Calculated properties

DFT-r2SCAN gives A15 V₃Ir a specific heat capacity at room temperature of 0.270 J g⁻¹ K⁻¹ and a molar electronic heat capacity C_e of 1.6 J/(mol K).

DFT-r2SCAN gives YMgPtAg in F-43m an energy above the convex hull of 82 meV/atom, a cohesion energy of 4.29 eV atom⁻¹, a total DOS at the Fermi energy of 0.60 per eV per atom, an unrenormalized Sommerfeld coefficient γ_0 of 5.68 mJ/(mol K²), a calculated density of 8.76 g/cm^3 and a formation energy per atom including spin-orbit coupling of -0.684 eV atom⁻¹.

DFT-r2SCAN predicts that Y₃Co₂Si₇ in Amm2, orthorhombic has an energy above the convex hull of 44 meV/atom, a cohesion energy of 5.17 eV atom⁻¹, a total DOS at the Fermi energy of 0.46 per eV per atom, an unrenormalized Sommerfeld coefficient γ_0 of 13.1 mJ/(mol K²) and a calculated density of 4.86 g/cm^3.

DFT-r2SCAN predicts that HoPdZn in P6̄2m, hexagonal has a S_vib at 50 K of 19.5 J/(mol K), a S_vib at 100 K of 54.0 J/(mol K), a S_vib at 200 K of 99.9 J/(mol K), a S_vib at 298 K of 128.7 J/(mol K), a S_vib at 600 K of 180.3 J/(mol K) and a S_vib at 1000 K of 218.4 J/(mol K).